Computed values

CaNi2O4 (P2/c, No. 13) by r²SCAN+U -> hole effective mass along a 2.5 m_e, hole effective mass m_h* normal to the (001) plane 9.9 m_e, hole effective mass along b 15 m_e